Computed values

At the PET-OMat-S (machine-learned potential) level, orthorhombic Zn₃MgSe₂S₂ [Cmm2, No. 35] shows a unit cell volume of 362.0 Å³ and a number of formula units Z of 2.

According to MACE-MPA-0 (machine-learned potential), cubic In₄Ni₃Co [Im3̄m, No. 229] has a volume of the unit cell of 248.4 Å³ and a number of formula units Z of 2.

At the PET-OMat-S (machine-learned potential) level, trigonal NiRu₂ [P3̄m1, No. 164] shows a unit cell volume (Z = 1) of 39.00 Å³.

At the vdW-DF3-opt2 level, orthorhombic HgAuCsTe₂ [Cmme, No. 67] shows a cell volume V (Z = 4) of 731.6 Å³ and a volume per atom of 36.58 Å³.

According to PW91, InP has a unit-cell volume (Z = 4) of 211.6 Å³ and a volume per atom of 26.46 Å³.

According to r2SCAN meta-GGA, YSiBO5 [P21/c] has a unit cell volume (Z = 4) of 337.0 Å³ and a volume per atom of 10.53 Å³.

At the PET-OMAD-S (machine-learned potential) level, wurtzite SiC shows a volume of the unit cell (Z = 2) of 41.42 Å³.

At the SevenNet-0 (machine-learned potential) level, Mg2Sc3GaO8 [R-3m] shows a unit-cell volume (hexagonal axes, 42 atoms) of 500.3 Å³.

According to HISS, In2Ga3Ge [Pm] has a unit cell volume of 127.2 Å³ and a number of atoms in the cell of 6.

At the HSE06 hybrid DFT level, BaLa5Se8 [I-4] shows a unit cell volume of 768.0 Å³ and a number of formula units Z of 2.

According to PET-OMat-S (machine-learned potential), orthorhombic ordered Sn₀.₂₅Ge₀.₆₂₅Si₀.₁₂₅ [Pmm2, No. 25] has a volume of the unit cell (8 atoms) of 211.4 Å³.

At the r2SCAN meta-GGA level, triclinic Pt₇Ni₄ [P1̄, No. 2] shows a cell volume V (11 atoms) of 153.0 Å³.